We ran r2SCAN on VKH3 in P6_3/mmc, No. 194 and found that its cell volume per atom is 14.6 A^3/atom.